Calculations on Hf2Ru (space group I4/mmm) (on the lattice of Nb2Ru) with PBEsol+DMFT yield a Sommerfeld constant of 5.793 mJ/(mol K²).

Calculations on La$_2$CoNiCu$_2$Si$_4$ (space group P4mm) (+1.5% biaxial strain in the (110) plane) with PBEsol+DMFT yield a Sommerfeld constant of 11.50 mJ/(mol K²).

With PBEsol+DMFT, we obtain for Co$_2$PtAl$_3$ (space group Cmmm) a Sommerfeld constant of 7.482 mJ/(mol K²).

Calculations on the (10$\bar{1}$0) surface plane of Ti$_2$PtAl$_3$ (space group P6$_3$/mmc) (8.9 Å film) with PBEsol+DMFT yield a Sommerfeld constant of 21.354 mJ/(mol K²).

With PBEsol+DMFT, we obtain for TaRh$_3$ (space group P6$_3$/mmc) a Sommerfeld constant of 6.420 mJ/(mol K²).

With PBEsol+DMFT, we obtain for TaTiMoAl$_8$Ni (space group P3m1) a Sommerfeld constant of 10.03 mJ/(mol K²).

Calculations on FeZn$_2$ (space group Cmcm) with PBEsol+DMFT yield a Sommerfeld constant of 43.17 mJ/(mol K²).

Calculations on Fe6NiPtN2 (space group I4/mmm) with PBEsol+DMFT yield a Sommerfeld constant of 209.6 mJ/(mol K²).